Calculated properties

Ra3CoO5 in #161 was studied in r2SCAN+U, where its total magnetization equals 0.00 μB per formula unit.
Within r2SCAN meta-GGA, Pt2Cu13 in P-1 is found to have a magnetic moment of 0.00 μB/formula unit.
SrCo3O4 in #65 was studied in r2SCAN-L (remark: another spin order may be lower), where its magnetic moment per formula unit equals 5.00 μB.
Zr8Si2C7 in #164 was studied in r2SCAN meta-GGA, where its net magnetic moment equals 0.00 μB/formula unit.